First-principles data

compound	space group	theory	magnetic moment per formula unit [μB]
rhombohedral CsY4SnSe4	R-3m	r2SCAN	0.00